Calculated properties

At the r2SCAN level, Pt2RhNi (P4/mmm, #123) shows a 450 nm reflectance of 73 %, a 550 nm reflectance of 74 %, a 633 nm reflectance of 77 % and a 650 nm reflectance of 77 %. According to r2SCAN, InHgF (P4/nmm, #129) has a 450 nm reflectance of 54 %, a 550 nm reflectance of 44 %, a 633 nm reflectance of 44 % and a 650 nm reflectance of 44 %. At the r2SCAN level, Al10Ag2Sr (Fmmm, #69) shows a 450 nm reflectance of 78 %, a 550 nm reflectance of 78 %, a 633 nm reflectance of 78 % and a 650 nm reflectance of 78 %. At the r2SCAN level, Pt3PdMg4 (R-3m, #166) shows a 450 nm reflectance of 64 %, a 550 nm reflectance of 64 %, a 633 nm reflectance of 68 % and a 650 nm reflectance of 68 %. At the r2SCAN level, Pt4Mg4Ca3 (Immm, #71) shows a 450 nm reflectance of 48 %, a 550 nm reflectance of 57 %, a 633 nm reflectance of 62 % and a 650 nm reflectance of 63 %. According to r2SCAN, Cu3NiY3 (C2/m, #12) has a 450 nm reflectance of 51 %, a 550 nm reflectance of 58 %, a 633 nm reflectance of 62 % and a 650 nm reflectance of 62 %. At the r2SCAN level, Al4PdBa2Si3 (P-4m2, #115) shows a 450 nm reflectance of 54 %, a 550 nm reflectance of 48 %, a 633 nm reflectance of 49 % and a 650 nm reflectance of 49 %. At the r2SCAN level, Nb3Ti3Ge4 (Amm2, #38) shows a 450 nm reflectance of 48 %, a 550 nm reflectance of 50 %, a 633 nm reflectance of 50 % and a 650 nm reflectance of 51 %. According to r2SCAN, InCu2Mg (P6_3/mmc, #194) has a 450 nm reflectance of 54 %, a 550 nm reflectance of 72 %, a 633 nm reflectance of 66 % and a 650 nm reflectance of 64 %. According to r2SCAN, ZrNbW (Imma) has a 450 nm reflectance of 61 %, a 550 nm reflectance of 63 %, a 633 nm reflectance of 60 % and a 650 nm reflectance of 59 %. At the r2SCAN level, Re3La2B7 (Pcca, #54) shows a 450 nm reflectance of 48 %, a 550 nm reflectance of 49 %, a 633 nm reflectance of 52 % and a 650 nm reflectance of 51 %. At the r2SCAN level, MgPd8Sb2 (Immm) shows a 450 nm reflectance of 55 %, a 550 nm reflectance of 60 %, a 633 nm reflectance of 62 % and a 650 nm reflectance of 62 %. According to r2SCAN, Ta6NiRh5 (Immm) has a 450 nm reflectance of 56 %, a 550 nm reflectance of 60 %, a 633 nm reflectance of 56 % and a 650 nm reflectance of 56 %. According to r2SCAN, Ga8Rh3Sr3 (Immm, #71) has a 450 nm reflectance of 48 %, a 550 nm reflectance of 54 %, a 633 nm reflectance of 54 % and a 650 nm reflectance of 55 %. According to r2SCAN+rVV10, PdTeI (P4_2/mmc, #131) has a 450 nm reflectance of 50 %, a 550 nm reflectance of 51 %, a 633 nm reflectance of 56 % and a 650 nm reflectance of 57 %. At the r2SCAN level, InZnNi4Hf2 (P-3m1, #164) shows a 450 nm reflectance of 44 %, a 550 nm reflectance of 42 %, a 633 nm reflectance of 48 % and a 650 nm reflectance of 49 %. According to r2SCAN, Zn4NiZr (Pmma, #51) has a 450 nm reflectance of 53 %, a 550 nm reflectance of 51 %, a 633 nm reflectance of 53 % and a 650 nm reflectance of 54 %. According to r2SCAN, IrYLa (C2/m, #12) has a 450 nm reflectance of 45 %, a 550 nm reflectance of 39 %, a 633 nm reflectance of 45 % and a 650 nm reflectance of 46 %. At the r2SCAN level, GaMg6Si2 (Immm, #71) shows a 450 nm reflectance of 70 %, a 550 nm reflectance of 66 %, a 633 nm reflectance of 67 % and a 650 nm reflectance of 68 %. According to r2SCAN, Zr6C4Sb (Cmcm) has a 450 nm reflectance of 44 %, a 550 nm reflectance of 45 %, a 633 nm reflectance of 43 % and a 650 nm reflectance of 43 %. According to r2SCAN, Zn3Pt2Mg2 (C2/m, #12) has a 450 nm reflectance of 54 %, a 550 nm reflectance of 55 %, a 633 nm reflectance of 57 % and a 650 nm reflectance of 58 %. According to r2SCAN, AgZr2Sc (Pmma, #51) has a 450 nm reflectance of 56 %, a 550 nm reflectance of 61 %, a 633 nm reflectance of 59 % and a 650 nm reflectance of 59 %. At the r2SCAN level, Ti5NiPd4 (P4/mmm) shows a 450 nm reflectance of 46 %, a 550 nm reflectance of 48 %, a 633 nm reflectance of 54 % and a 650 nm reflectance of 55 %. According to r2SCAN, Sn2Au7Cs4 (R-3m, #166) has a 450 nm reflectance of 47 %, a 550 nm reflectance of 35 %, a 633 nm reflectance of 29 % and a 650 nm reflectance of 31 %. At the r2SCAN level, Pt4Ni3Hf (I4/mmm, #139) shows a 450 nm reflectance of 58 %, a 550 nm reflectance of 55 %, a 633 nm reflectance of 55 % and a 650 nm reflectance of 56 %. At the r2SCAN level, Sc8P3Te3Se (R-3m, #166) shows a 450 nm reflectance of 31 %, a 550 nm reflectance of 31 %, a 633 nm reflectance of 34 % and a 650 nm reflectance of 34 %. According to r2SCAN+rVV10, CaEuPBr (R3m) has a 450 nm reflectance of 24 %, a 550 nm reflectance of 22 %, a 633 nm reflectance of 21 % and a 650 nm reflectance of 20 %. At the r2SCAN level, PtPd8Sb2 (C2/m, #12) shows a 450 nm reflectance of 56 %, a 550 nm reflectance of 58 %, a 633 nm reflectance of 61 % and a 650 nm reflectance of 62 %. At the r2SCAN level, CoV3Ta2 (R-3m, #166) shows a 450 nm reflectance of 59 %, a 550 nm reflectance of 62 %, a 633 nm reflectance of 63 % and a 650 nm reflectance of 63 %. At the r2SCAN+rVV10 level, Bi2InAgBa (I-4m2, #119) shows a 450 nm reflectance of 54 %, a 550 nm reflectance of 53 %, a 633 nm reflectance of 49 % and a 650 nm reflectance of 48 %. At the r2SCAN level, Ag3Pt (P-6m2, #187) shows a 450 nm reflectance of 52 %, a 550 nm reflectance of 66 %, a 633 nm reflectance of 74 % and a 650 nm reflectance of 75 %. According to r2SCAN, Cu6MgS6 (R-3m) has a 450 nm reflectance of 23 %, a 550 nm reflectance of 18 %, a 633 nm reflectance of 15 % and a 650 nm reflectance of 13 %.